Calculated properties

orthorhombic MgSc3O in Cmcm by vdW-DF3-opt2 (remark: doubtful: it includes the strain energy of another functional's geometry) → relative energy E_rel (reference: Pm-3m structure) 60.44 meV atom⁻¹